First-principles data

Compound; Symmetry; Theory; Result
Ag3Mg2SbO6; P3112, no. 151; GW (G₀W₀@r2SCAN); "calculated direct band gap 2.60 eV; quasiparticle weight at the valence band maximum 0.76; quasiparticle residue at the bottom of the conduction band 0.79; calculated electronic band gap Eg with SOC included 2.59 eV; calculated direct band gap with SOC 2.59 eV"
Tl2BaMo2O8; R-3m; GW (G₀W₀@r2SCAN); "calculated direct band gap 5.87 eV; quasiparticle weight at the valence band maximum 0.79; quasiparticle residue at the bottom of the conduction band 0.79; calculated electronic band gap Eg with SOC included 5.75 eV; calculated direct band gap with SOC 5.75 eV"
LiBaInO3; P21/m; HSE06; "calculated direct band gap 4.34 eV; calculated electronic band gap Eg with SOC included 4.28 eV"
LiBiTe2; R-3m, no. 166; r2SCAN; calculated direct band gap 1.47 eV
Ca2Bi10O17; Cm, no. 8; HSE06; "calculated direct band gap 2.94 eV; calculated electronic band gap Eg with SOC included 2.77 eV; calculated direct band gap with SOC 2.80 eV"
C9H15NO7; P21, no. 4; HSE06; "calculated direct band gap 4.74 eV; calculated electronic band gap Eg with SOC included 4.73 eV"
GaNbF6; P312; HSE06; "calculated direct band gap 4.43 eV; calculated electronic band gap Eg with SOC included 4.25 eV"
Na2BaGeTe4; I-42m, no. 121; HSE06; "calculated direct band gap 0.84 eV; calculated electronic band gap Eg with SOC included 0.85 eV; crystallographic density Dx 4.82 g/cm3; signed distance to the hull of all other phases (positive above) 15 meV/atom"